Simulation summary

When the (101) surface of Al2SiO (I-42d) (ending in half a plane of Al over O) is calculated with DFT-r2SCAN, the outward shift δz of outer Al atoms with respect to mid-slab is -0.42 Å.